Task: estimate the r²SCAN result for Cu4Si (Cmcm).
Answer: total spin moment 0.00 μB/formula unit

Task: estimate the r²SCAN result for CdCN₂ (R-3m, No. 166).
Answer: magnetic moment per formula unit 0.00 μB

Q: What does PBEsol+SOC give for UCuPO (P4/nmm, No. 129) (remark: other calculations of this phase find no net moment)?
A: The total magnetization is 1.50 μB per formula unit.

Task: estimate the HSE result for NpMn₂Si₂ (P4/mmm, No. 123) (remark: another spin order may be lower).
Answer: magnetic moment 6.66 μB per formula unit